{"formula": "monoclinic Ag2CuNpO6", "sg": "C2/m", "xc": "r²SCAN+U", "formation energy relative to the convex hull [meV atom⁻¹]": 78, "DOS(EF) [per eV per atom]": 0.27, "unenhanced Sommerfeld coefficient γ [mJ/(mol K²)]": 6.3, "density ρ [g/cm^3]": 7.70, "formation enthalpy with spin-orbit coupling [eV/atom]": -1.451}
{"formula": "tetragonal Sr3LaIn4", "sg": "P4/mmm", "xc": "DFT (r2SCAN)", "formation energy relative to the convex hull [meV atom⁻¹]": 26, "cohesive energy (E_coh) [eV/atom]": 2.93, "DOS(EF) [per eV per atom]": 0.54, "unenhanced Sommerfeld coefficient γ [mJ/(mol K²)]": 10.16, "density ρ [g/cm^3]": 5.45}
{"formula": "monoclinic Cs5BaI6", "sg": "C2/m", "xc": "r²SCAN+rVV10", "formation energy relative to the convex hull [meV atom⁻¹]": 76, "cohesive energy (E_coh) [eV/atom]": 2.93, "DOS(EF) [per eV per atom]": 0.41, "unenhanced Sommerfeld coefficient γ [mJ/(mol K²)]": 11.6, "density ρ [g/cm^3]": 4.06, "formation enthalpy with spin-orbit coupling [eV/atom]": -1.678}
{"formula": "tetragonal Sc5Mg2Ir2In", "sg": "P4/mbm", "xc": "DFT (r2SCAN)", "formation energy relative to the convex hull [meV atom⁻¹]": 90, "cohesive energy (E_coh) [eV/atom]": 4.57, "DOS(EF) [per eV per atom]": 0.77, "unenhanced Sommerfeld coefficient γ [mJ/(mol K²)]": 18.2, "density ρ [g/cm^3]": 5.78, "formation enthalpy with spin-orbit coupling [eV/atom]": -0.545}
{"formula": "trigonal Ta2NbSe2S4", "sg": "P3m1", "xc": "r²SCAN+rVV10", "formation energy relative to the convex hull [meV atom⁻¹]": 22, "cohesive energy (E_coh) [eV/atom]": 5.69, "DOS(EF) [per eV per atom]": 0.41, "unenhanced Sommerfeld coefficient γ [mJ/(mol K²)]": 8.73, "density ρ [g/cm^3]": 6.46, "formation enthalpy with spin-orbit coupling [eV/atom]": -1.117}
{"formula": "Lu5Ge3C", "sg": "P63/mcm", "xc": "DFT (r2SCAN)", "formation energy relative to the convex hull [meV atom⁻¹]": 6, "cohesive energy (E_coh) [eV/atom]": 5.38, "DOS(EF) [per eV per atom]": 0.62, "unenhanced Sommerfeld coefficient γ [mJ/(mol K²)]": 13.23, "density ρ [g/cm^3]": 9.95}
{"formula": "triclinic Ag4Au5Ga", "sg": "P-1", "xc": "DFT (r2SCAN)", "formation energy relative to the convex hull [meV atom⁻¹]": 31, "cohesive energy (E_coh) [eV/atom]": 3.22, "DOS(EF) [per eV per atom]": 0.27, "unenhanced Sommerfeld coefficient γ [mJ/(mol K²)]": 6.3, "density ρ [g/cm^3]": 14.31, "formation enthalpy with spin-orbit coupling [eV/atom]": -0.074}
{"formula": "tetragonal ordered Ba0.5Sr0.5RhN", "sg": "P-4m2", "xc": "DFT (r2SCAN)", "formation energy relative to the convex hull [meV atom⁻¹]": 15, "cohesive energy (E_coh) [eV/atom]": 4.67, "DOS(EF) [per eV per atom]": 0.36, "unenhanced Sommerfeld coefficient γ [mJ/(mol K²)]": 2.52, "density ρ [g/cm^3]": 6.52}
{"formula": "tetragonal BiMn(AsO4)2", "sg": "I-4m2", "xc": "r²SCAN+U", "formation energy relative to the convex hull [meV atom⁻¹]": 146, "DOS(EF) [per eV per atom]": 0.32, "unenhanced Sommerfeld coefficient γ [mJ/(mol K²)]": 9.0, "density ρ [g/cm^3]": 5.90, "formation enthalpy with spin-orbit coupling [eV/atom]": -1.417}
{"formula": "rhombohedral Y2BiSb", "sg": "R-3m", "xc": "r²SCAN+rVV10", "formation energy relative to the convex hull [meV atom⁻¹]": 1, "cohesive energy (E_coh) [eV/atom]": 4.78, "DOS(EF) [per eV per atom]": 0.12, "unenhanced Sommerfeld coefficient γ [mJ/(mol K²)]": 1.12, "density ρ [g/cm^3]": 6.96, "formation enthalpy with spin-orbit coupling [eV/atom]": -1.267}
{"formula": "tetragonal Mg6AuZn", "sg": "I4/mmm", "xc": "DFT (r2SCAN)", "formation energy relative to the convex hull [meV atom⁻¹]": 72, "cohesive energy (E_coh) [eV/atom]": 2.07, "DOS(EF) [per eV per atom]": 0.32, "unenhanced Sommerfeld coefficient γ [mJ/(mol K²)]": 6.00, "density ρ [g/cm^3]": 4.26, "formation enthalpy with spin-orbit coupling [eV/atom]": -0.180}
{"formula": "Mn2Co3Al", "sg": "Cmmm", "xc": "DFT (r2SCAN)", "formation energy relative to the convex hull [meV atom⁻¹]": 36, "cohesive energy (E_coh) [eV/atom]": 4.31, "DOS(EF) [per eV per atom]": 0.37, "unenhanced Sommerfeld coefficient γ [mJ/(mol K²)]": 5.22, "density ρ [g/cm^3]": 7.62}
{"formula": "orthorhombic Sr3Au3Zn2", "sg": "Cmcm", "xc": "DFT (r2SCAN)", "formation energy relative to the convex hull [meV atom⁻¹]": 15, "cohesive energy (E_coh) [eV/atom]": 2.98, "DOS(EF) [per eV per atom]": 0.54, "unenhanced Sommerfeld coefficient γ [mJ/(mol K²)]": 10.24, "density ρ [g/cm^3]": 8.07, "formation enthalpy with spin-orbit coupling [eV/atom]": -0.661}
{"formula": "tetragonal Fe2CoPdPt4", "sg": "P4mm", "xc": "DFT (r2SCAN)", "formation energy relative to the convex hull [meV atom⁻¹]": 37, "cohesive energy (E_coh) [eV/atom]": 5.35, "DOS(EF) [per eV per atom]": 0.74, "unenhanced Sommerfeld coefficient γ [mJ/(mol K²)]": 13.92, "density ρ [g/cm^3]": 15.61, "formation enthalpy with spin-orbit coupling [eV/atom]": -0.227}
{"formula": "orthorhombic NbNiRuIr", "sg": "Pmmm", "xc": "DFT (r2SCAN)", "formation energy relative to the convex hull [meV atom⁻¹]": 7, "cohesive energy (E_coh) [eV/atom]": 6.52, "DOS(EF) [per eV per atom]": 0.57, "unenhanced Sommerfeld coefficient γ [mJ/(mol K²)]": 5.36, "density ρ [g/cm^3]": 13.34, "formation enthalpy with spin-orbit coupling [eV/atom]": -0.395}
{"formula": "hexagonal Zr6PdBi2", "sg": "P-62m", "xc": "DFT (r2SCAN)", "formation energy relative to the convex hull [meV atom⁻¹]": 0.0, "cohesive energy (E_coh) [eV/atom]": 5.23, "DOS(EF) [per eV per atom]": 0.65, "unenhanced Sommerfeld coefficient γ [mJ/(mol K²)]": 13.77, "density ρ [g/cm^3]": 8.69, "formation enthalpy with spin-orbit coupling [eV/atom]": -0.449}
{"formula": "monoclinic La2Mo2C3", "sg": "P21/c", "xc": "DFT (r2SCAN)", "formation energy relative to the convex hull [meV atom⁻¹]": 0.0, "cohesive energy (E_coh) [eV/atom]": 6.28, "DOS(EF) [per eV per atom]": 0.41, "unenhanced Sommerfeld coefficient γ [mJ/(mol K²)]": 6.79, "density ρ [g/cm^3]": 7.32}
{"formula": "tetragonal Y2MnIr3P4", "sg": "P-4m2", "xc": "DFT (r2SCAN)", "formation energy relative to the convex hull [meV atom⁻¹]": 75, "cohesive energy (E_coh) [eV/atom]": 5.71, "DOS(EF) [per eV per atom]": 0.32, "unenhanced Sommerfeld coefficient γ [mJ/(mol K²)]": 7.5, "density ρ [g/cm^3]": 9.54, "formation enthalpy with spin-orbit coupling [eV/atom]": -1.060}
{"formula": "tetragonal YMn2Al2C", "sg": "P4/mmm", "xc": "DFT (r2SCAN)", "formation energy relative to the convex hull [meV atom⁻¹]": 101, "cohesive energy (E_coh) [eV/atom]": 4.52, "DOS(EF) [per eV per atom]": 0.36, "unenhanced Sommerfeld coefficient γ [mJ/(mol K²)]": 5.16, "density ρ [g/cm^3]": 4.81}
{"formula": "cubic AgAuZnAl", "sg": "F-43m", "xc": "DFT (r2SCAN)", "formation energy relative to the convex hull [meV atom⁻¹]": 89, "cohesive energy (E_coh) [eV/atom]": 3.01, "DOS(EF) [per eV per atom]": 0.18, "unenhanced Sommerfeld coefficient γ [mJ/(mol K²)]": 1.68, "density ρ [g/cm^3]": 10.5, "formation enthalpy with spin-orbit coupling [eV/atom]": -0.185}
{"formula": "orthorhombic ZrTi2S", "sg": "Pnma", "xc": "DFT (r2SCAN)", "formation energy relative to the convex hull [meV atom⁻¹]": 24, "cohesive energy (E_coh) [eV/atom]": 5.45, "DOS(EF) [per eV per atom]": 0.52, "unenhanced Sommerfeld coefficient γ [mJ/(mol K²)]": 4.88, "density ρ [g/cm^3]": 5.55}
{"formula": "SrPt3P", "sg": "P4/nmm", "xc": "DFT (r2SCAN)", "formation energy relative to the convex hull [meV atom⁻¹]": 0.0, "cohesive energy (E_coh) [eV/atom]": 5.38, "DOS(EF) [per eV per atom]": 0.44, "unenhanced Sommerfeld coefficient γ [mJ/(mol K²)]": 5.20, "density ρ [g/cm^3]": 12.68, "formation enthalpy with spin-orbit coupling [eV/atom]": -0.892, "experiment": "Sommerfeld coefficient = 12.7 mJ/(mol K²) (polycrystal, specific heat)"}
{"formula": "tetragonal ScZrGa", "sg": "I4mm", "xc": "DFT (r2SCAN)", "formation energy relative to the convex hull [meV atom⁻¹]": 120, "cohesive energy (E_coh) [eV/atom]": 4.60, "DOS(EF) [per eV per atom]": 0.64, "unenhanced Sommerfeld coefficient γ [mJ/(mol K²)]": 4.53, "density ρ [g/cm^3]": 5.55}
{"formula": "hexagonal CoSn", "sg": "P63/mmc", "xc": "DFT (r2SCAN)", "formation energy relative to the convex hull [meV atom⁻¹]": 86, "cohesive energy (E_coh) [eV/atom]": 3.91, "DOS(EF) [per eV per atom]": 0.51, "unenhanced Sommerfeld coefficient γ [mJ/(mol K²)]": 2.40, "density ρ [g/cm^3]": 8.53, "formation enthalpy with spin-orbit coupling [eV/atom]": 0.088, "experiment": "CoSn (P6/mmm): formation enthalpy = -7 kcal/mol (298 K)"}